r2SCAN predicts that SiSn (I212121) has a cell volume V of 429.5 Å³ and a number of formula units Z of 8.